Calculated properties

We ran RPA@r2SCAN on AsInS$_{2}$ in R3m, No. 160 and found that its formation enthalpy is -0.22 eV atom⁻¹.
When HoVO$_{3}$ in Pnma, No. 62 is calculated with r2SCAN+U, with HSE06's ε∞, the highest optical phonon frequency for q → 0 including the nonanalytic term is 740 cm^-1.
When MgMoTeO$_{6}$ in P2$_{1}$2$_{1}$2, No. 18 is calculated with r2SCAN+rVV10 and r2SCAN, the main Raman peak position is 979 cm^-1, the percentage share of the strongest Raman line in the spectrum's area is 25, the absolute Raman scattering efficiency of the strongest line is 590 ×10⁻⁹ per cm per sr, the Raman scattering efficiency dS/dΩ summed over all modes is 2300 ×10⁻⁹ per cm per sr and the isotropic average of the electronic dielectric tensor is 4.23.
We ran r²SCAN on La$_{21}$Mn$_{8}$Sn$_{7}$C$_{12}$ in Fm$\bar{3}$m, No. 225 and found that its rigidity modulus is 40.3 GPa, its Young's modulus of elasticity is 99.4 GPa, its Poisson's coefficient ν is 0.23, its crystallographic density D$_{x}$ is 6.24 g/cm^3, its bulk modulus is 62.4 GPa and its universal elastic anisotropy index is 0.04.
We ran r²SCAN on CaRhIrGa2 in I-4m2 and found that its interband contribution to ε$_{2}$ at 3 eV is 11 and its interband contribution to ε$_{2}$ at 5 eV is 6.0.
When Fr2Se3 in Cmc21 is calculated with r2SCAN+rVV10 shifted to the HSE06 gap, the calculated onset–gap separation (E$_{onset}$ − E$_{gap}$) is 0.14 eV, the photon energy at which the direct absorption coefficient reaches 10 μm⁻¹ is 2.62 eV, the α$_{direct}$ at λ = 589 nm is 5.3 per μm and the ideal solar cell efficiency for a 0.5 μm thick absorber with direct absorption only is 24.6 %.
When Yb incorporated on the Al site (YbAl) in non-crystalline Al-N (50 at.% N, balance Al) is calculated with HSE (remark: this method missed its lab check in oxides; a learned potential made the glass), the standard deviation over sites of the vertical charge transition level above the VBM, charge -1 to 0 is 0.25 eV.
We ran GGA-PBEsol on NbSe in P$\bar{6}$m2, No. 187 and found that its density of states within about 0.2 eV of the Fermi energy is 0.669 states/eV per atom and its mean carrier speed at the Fermi energy is 5.158 10⁵ m/s.
When EuIn$_{15}$Te$_{7}$Se$_{16}$I in P1, No. 1 is calculated with r2SCAN+rVV10, the crystallographic density D$_{x}$ is 5.07 g/cm^3, the energy relative to the most stable decomposition products is 44 meV atom⁻¹ and the cohesive energy (E$_{coh}$) is 3.25 eV atom⁻¹.
We ran r2SCAN+rVV10 on C$_{14}$H$_{18}$N$_{4}$O$_{4}$S$_{2}$ in P$\bar{1}$, No. 2 and found that its electric field gradient V$_{zz}$ at S is -20.0 ×10²¹ V/m², its EFG asymmetry parameter η at the S site is 0.41, its unsigned quadrupole coupling constant (QCC) of S is 33.6 MHz and its position of the highest-frequency peak in the sulfur NQR spectrum is 17.2 MHz.
We ran r2SCAN+U shifted to the HSE06 gap on ZnMn(CO$_{3}$)$_{2}$ in R$\bar{3}$, No. 148 and found that its refractive index in the long-wavelength limit is 1.76, its electronic dielectric constant is 3.08, its n(589 nm) is 1.78, its long-wavelength Δn is 0.205, its optical birefringence at 589 nm is 0.216 and its Abbe coefficient is 53.
When cubic Th (100) grown on orthorhombic SiS$_{2}$ (010) is calculated with r2SCAN+rVV10, the d$_{min}$ (film–substrate) is 2.72 angstrom and the interfacial dipole energy is -0.94 eV.
We ran r2SCAN+rVV10 on Sr$_{2}$CaBiN in P4/mmm, No. 123 and found that its lattice vibrational free energy at 50 K is 29 meV atom⁻¹, its lattice vibrational free energy at 100 K is 23 meV atom⁻¹, its lattice vibrational free energy at 200 K is 1 meV atom⁻¹, its lattice vibrational free energy at 298 K is -33 meV atom⁻¹, its lattice vibrational free energy at 600 K is -179 meV atom⁻¹ and its lattice vibrational free energy at 1000 K is -432 meV atom⁻¹.
When AgPbSn$_{2}$Bi$_{2}$ in P4bm, No. 100 (spin-unpolarized) is calculated with r2SCAN+rVV10, the crystallographic density D$_{x}$ is 9.43 g/cm^3, the cohesive energy (E$_{coh}$) is 2.96 eV atom⁻¹ and the DOS at E$_{F}$ is 0.442 per eV per atom.
When Zn on the Se site (ZnSe) in MgZnSe$_{2}$ in Pmn2$_{1}$, No. 31 (2a (0, 0.43, 0.13)) is calculated with r2SCAN+rVV10 with HSE06 band edges, the (2+/1+) level relative to the valence band maximum is 1.41 eV, the (2+/1+) level's depth below the conduction band minimum is 1.60 eV, the (1+/0) level relative to the valence band maximum is 1.84 eV, the (1+/0) level's depth below the conduction band minimum is 1.17 eV, the (0/1−) level relative to the valence band maximum is 2.42 eV and the (0/1−) level's depth below the conduction band minimum is 0.59 eV.
When Mg$_{2}$HfTaN$_{4}$ in P2/m, No. 10 is calculated with r²SCAN, the electric field gradient V$_{zz}$ at Hf is 1.83 ×10²¹ V/m², the EFG asymmetry parameter η at the Hf site is 0.14, the unsigned quadrupole coupling constant (QCC) of Hf is 149 MHz, the position of the highest-frequency peak in the hafnium NQR spectrum is 31.9 MHz, the electric field gradient V$_{zz}$ at Ta is 5.25 ×10²¹ V/m² and the EFG asymmetry parameter η at the Ta site is 0.69.